Simulation summary

- ZrSi5C4Ge2 in P3m1: PET-MAD-S 1.6 (machine-learned potential) ΔEf 0.13 eV per atom
- BaCuInSi2 in No. 119: HSE06 hybrid DFT ΔEf -0.24 eV per atom
- CaNbP in No. 129: r2SCAN meta-GGA ΔEf -0.92 eV per atom
- AuLa2Sb4 in No. 115: r2SCAN+rVV10 ΔEf -0.94 eV per atom
- Ca2Ga3PdZn4 in No. 115: r2SCAN meta-GGA ΔEf -0.43 eV per atom
- Ca2Cu7Al in P-4m2: r2SCAN meta-GGA ΔEf -0.07 eV per atom
- HfSe8Ta2Zr in No. 12, ultrathin sheet, 1-layer-thick film: r2SCAN+D3(BJ) ΔEf -1.11 eV per atom
- NdAgTi2O6 in Pmc21: r2SCAN meta-GGA ΔEf -3.00 eV per atom
- O6ReSr2Zr in No. 87: r2SCAN meta-GGA ΔEf -2.95 eV per atom
- O8P2SnSr in No. 147: r2SCAN meta-GGA ΔEf -2.55 eV per atom
- Ba4CuPt3 in No. 25: r2SCAN meta-GGA ΔEf -0.67 eV per atom
- MgHgZnS3 in P3m1: DFT-LDA ΔEf -0.87 eV per atom
- Ba2Bi4In in No. 139: r2SCAN+rVV10 ΔEf -0.61 eV per atom
- CaRhZn in No. 62: r2SCAN meta-GGA ΔEf -0.48 eV per atom
- As3CdMgPPbSi in No. 1: LAK ΔEf -0.23 eV per atom
- Mn2Fe2NiIrGa2 in P-4m2: r2SCAN meta-GGA ΔEf -0.23 eV per atom
- HoNa3O7Si2 in No. 176: r2SCAN meta-GGA ΔEf -2.91 eV per atom
- As2Cu9S12Sb in No. 121: r2SCAN meta-GGA ΔEf -0.29 eV per atom
- HgS4Zn3 in No. 215: r2SCAN meta-GGA ΔEf -0.77 eV per atom
- HfO4Rb4 in No. 121: HSE06 hybrid DFT ΔEf -1.99 eV per atom
- BaCa3Sr in No. 63: r2SCAN meta-GGA ΔEf 0.02 eV per atom
- MoSeTe in No. 186: r2SCAN meta-GGA (remark: doubtful: it includes the strain energy of another functional's geometry) ΔEf -0.50 eV per atom
- CaSbSc in No. 129: optB88-vdW ΔEf -0.87 eV per atom
- Al2FeMn in No. 139: DFT (PBEsol) ΔEf -0.24 eV per atom